monoclinic NaBa2ReN4 [P21/m] by r2SCAN shifted to the HSE06 gap => static index of refraction (electronic only) 2.28, ε∞ 5.19, n at 589 nm 2.39, static electronic birefringence 0.070, optical anisotropy Δn (589 nm) 0.092, Abbe coefficient 15
MoSi2-type HfPd2 by r2SCAN, harmonic => r2SCAN wavenumber of the lowest Γ-point optical phonon (negative when imaginary) 133 cm⁻¹, max. phonon frequency at q = 0 (r2SCAN, without NAC) 189 cm⁻¹, softest cell-doubling zone-boundary phonon in r2SCAN (imaginary frequencies given as negative) 29 cm⁻¹, frequency of the most unstable phonon mode from r2SCAN (negative, or 0 if all modes are stable) 0 cm⁻¹, maximum phonon energy ħω_max (r²SCAN) 191 cm⁻¹, average phonon frequency (r2SCAN) 119 cm⁻¹
K2MoS4 [Pnma], (102) surface by r2SCAN+rVV10 => γ_surf 0.27 J/m2
orthorhombic Zr3GeSi [Cmmm] by r2SCAN => cell volume per atom 19.1 A^3/atom
orthorhombic KTeF5 [Pbcm] by r2SCAN => heat of formation -2.60 eV atom⁻¹
hexagonal LiCa2Zn2P3 [P63/mmc] by r2SCAN => 3d-projected electron count per Zn site in the occupied bands 10, DOS-weighted average of E − E_VBM over occupied Zn 3d states -7.33 eV, 3p-projected electron count per P site in the occupied bands 4.9, DOS-weighted average of E − E_VBM over occupied P 3p states -2.34 eV
tetragonal MgZrN2 [I41/amd] by r2SCAN, Reuss's bound at 300 K => bulk modulus (Reuss bound) at 300 K calculated with r²SCAN 184.2 GPa
Na5InGe2 [P21/m] by r2SCAN => minimum indium–germanium bond distance d_min 2.52 Å, minimum sodium–germanium bond distance d_min 2.94 Å
Sr3ScTi2O9 [P-3m1], neutral Ti vacancy, 30-atom cell, from the pure elements by PBEsol => defect formation energy 16.72 eV
hexagonal ZrTiSbP [P-6m2] by r2SCAN => 11 component of the elastic stiffness tensor in Voigt notation 189 GPa, 12 component of the elastic stiffness tensor in Voigt notation 73.0 GPa, 13 component of the elastic stiffness tensor in Voigt notation 89.1 GPa, 33 component of the elastic stiffness tensor in Voigt notation 203 GPa, 44 component of the elastic stiffness tensor in Voigt notation 113 GPa
monoclinic Cs5ClF4 [C2/m] by r2SCAN+rVV10 => 5p-projected electron count per Cs site in the occupied bands 5.9, DOS-weighted average of E − E_VBM over occupied Cs 5p states -5.68 eV, 3p-projected electron count per Cl site in the occupied bands 5.8, DOS-weighted average of E − E_VBM over occupied Cl 3p states -0.23 eV, 2p-projected electron count per F site in the occupied bands 5.8, DOS-weighted average of E − E_VBM over occupied F 2p states -0.72 eV
hexagonal La3Pd2CuIn3 [P-62m], (10-10)-oriented surface, 13.2-Å-thick slab by SG4 => calculated band gap 0.00 eV
wurtzite CdO by r2SCAN => average atomic basin volume of cadmium from Bader analysis 17.6 Å^3, average atomic basin volume of oxygen from Bader analysis 14.9 Å^3
tetragonal AgGaSiSe4 [I-4], Ga on the Ag site (Ga_Ag) by r2SCAN+rVV10 with HSE06 band edges (remark: further charges may be stable) => charge-state transition level (2+/+) referenced to the VBM 1.29 eV, charge-state transition level (2+/+) under the CBM 1.35 eV, charge-state transition level (+/0) referenced to the VBM 1.44 eV, charge-state transition level (+/0) under the CBM 1.20 eV
orthorhombic Na2FeO4 [Cmcm] by r2SCAN+U => ΔE_hull 127 meV/atom, mass density 2.94 g cm⁻³
monoclinic Sr2CdO2Br2 [C2/m] by HSE06 => calculated minimum direct band gap 4.69 eV, calculated electronic band gap Eg with SOC included 4.45 eV